Simulation summary

Formula; Space group; Method; Cell volume [Å³]; Number of formula units Z
NaMnCr2O6; C2/c; PBE; 488.8; 4